DFT results

monoclinic strontium zirconium tin oxide Sr₂ZrSnO₆ (P2₁/c)
functional: DFT-r2SCAN
vibrational entropy S_vib at T = 50 K: 15 J/(mol K)
vibrational entropy S_vib at T = 100 K: 59 J/(mol K)
vibrational entropy S_vib at T = 200 K: 151 J/(mol K)
vibrational entropy S_vib at T = 298 K: 225 J/(mol K)
vibrational entropy S_vib at T = 600 K: 380 J/(mol K)
vibrational entropy S_vib at T = 1000 K: 502 J/(mol K)

orthorhombic zirconium nitride Zr₃N₂ (Immm)
functional: DFT-r2SCAN
vibrational entropy S_vib at T = 50 K: 5.0 J/(mol K)
vibrational entropy S_vib at T = 100 K: 25.5 J/(mol K)
vibrational entropy S_vib at T = 200 K: 70.5 J/(mol K)
vibrational entropy S_vib at T = 298 K: 108.0 J/(mol K)
vibrational entropy S_vib at T = 600 K: 186.0 J/(mol K)
vibrational entropy S_vib at T = 1000 K: 247.5 J/(mol K)